| crystal | symmetry | system | functional | remark | result |
|---|---|---|---|---|---|
| Nb4CoAl7 | P-3m1 | - | DFT-r2SCAN | - | net spin moment 0.00 Bohr magnetons per atom |
| Y2RuIr3Si4 | P-4m2 | - | DFT-r2SCAN | - | second-order elastic constant C11 269 GPa; second-order elastic constant C12 152 GPa; second-order elastic constant C13 144 GPa; second-order elastic constant C33 274 GPa; second-order elastic constant C44 54.1 GPa; second-order elastic constant C66 61.0 GPa |
| NpAsS(0 1 0) slab | P21/m | terminated by NpAsS over NpAsS | DFT-r2SCAN | - | E_vac − EF 3.90 eV |
| Ra2Fe2O5 | P4/mmm | - | r2SCAN+U | - | E_hull 45 meV atom⁻¹; calculated density 7.87 g/cm3; formation energy per atom including spin-orbit coupling -2.199 eV per atom |
| melt-quenched amorphous AlMgOx (Al:Mg = 76:24) | - | - | DFT-r2SCAN | a learned potential made the glass | static dielectric constant ε0 9.411 |
| Pr4Si3S12 | R3c | T/K = 300 | DFT-r2SCAN | - | frequency at which the normalised accumulated lattice thermal conductivity for 100 nm crystallites reaches 50% 42 cm^-1; frequency at which the normalised accumulated lattice thermal conductivity for 100 nm crystallites reaches 90% 136 cm^-1 |
| Sn3O4 | P42/mbc | Cl(O) defect, on the 8g position, fractional coordinates 0.33, 0.83, 0.25 | r2SCAN with HSE06 band edges | further charges may be stable | zero-phonon line (ZPL) for hole capture at q = -1 1.54 eV; classical barrier ΔEb for non-radiative hole capture in the -1 charge state 0.03 eV |
| K3Tm2YSe6 | C2/m | - | r2SCAN+rVV10 | 4f levels left out | E_hull 1 meV atom⁻¹; calculated density 5.04 g/cm3 |
| C4H6O6 | P-1 | - | r2SCAN+rVV10 | - | second-order elastic constant C11 65.4 GPa; second-order elastic constant C12 28.3 GPa; second-order elastic constant C13 26.7 GPa; second-order elastic constant C22 39.1 GPa; second-order elastic constant C23 21.1 GPa; second-order elastic constant C33 50.7 GPa |
| AlSnSbO6 | P-31c | Mn on Sn's site | r2SCAN with HSE06 band edges | further charges may be stable | trap level Et − Ev (+/0) 0.90 eV; trap depth Ec − Et (+/0) 2.67 eV; trap level Et − Ev (-/2-) 3.52 eV; trap depth Ec − Et (-/2-) 0.04 eV |
| Sr2HgP2 | I4/mmm | - | r2SCAN0 | - | calculated energy gap 1.65 eV |
| LiAc2NpS6 | P21/c | - | DFT-r2SCAN | - | V/N 24.7 Å³ per atom |
| Be2Nb | P6/mmm | - | DFT-HSE06 | - | ΘD (elastic) 757.5 K |
| BaPbCu2F8 | I422 | - | r2SCAN+U | - | principal component of the electric field gradient at the copper site -14.4 ×10²¹ V/m²; η of the EFG at Cu 0.04; absolute value of the nuclear quadrupole coupling constant of copper 76.7 MHz; highest NQR transition frequency for Cu 38.3 MHz; principal component of the electric field gradient at the fluorine site 8.82 ×10²¹ V/m²; η of the EFG at F 0.41 |
| YMnInTe3 | Cmcm | - | r2SCAN+rVV10 | - | net spin moment 0.00 Bohr magnetons per atom |
| Ta6Nb5Al | Immm | - | DFT-r2SCAN | - | Bader partial charge averaged over Ta sites -0.09 e; Bader partial charge averaged over Nb sites 0.12 e; Bader partial charge averaged over Al sites -0.05 e |
| BSe | P-3m1 | - | EV93 | - | effective mass of electrons 0.41 mₑ |
| ordered Hf0.5Zr0.5O2 | Pc | (Sr(Hf) + Sr(Hf)) complex, ordered alloy structure | DFT-HSE06 | - | metastable trap level Et − Ev (-/2-) 1.07 eV; metastable trap depth Ec − Et (-/2-) 4.51 eV; metastable trap level Et − Ev (2-/3-) 1.83 eV; metastable trap depth Ec − Et (2-/3-) 3.75 eV |
| CaBiGaO4 | P21/c | spin-unpolarized | r2SCAN+U | - | calculated density 5.96 g/cm3 |
| HfVSn | I4/mmm | - | vdW-DF3-opt2 | - | density of electronic states g(E) within roughly 0.4 eV on either side of the Fermi level 0.713 states/eV per atom |
| YZn10Ga2 | Fmmm | - | DFT-r2SCAN | - | average Bader volume per Y atom 16.5 Å^3; average Bader volume per Zn atom 15.3 Å^3; average Bader volume per Ga atom 16.6 Å^3 |
| CaLuS2 | P63/mmc | - | DFT-PBEsol | without LO-TO splitting | highest optical phonon frequency at Γ 307 cm^-1 |
| HfTi2N(1 0 0) slab | Cmmm | thickness t = 6.8 Å | DFT-HSE06 | - | calculated energy gap 0.00 eV |
| Ni8Bi2P | Immm | - | DFT-PBEsol | - | ΔEf -0.09 eV per atom |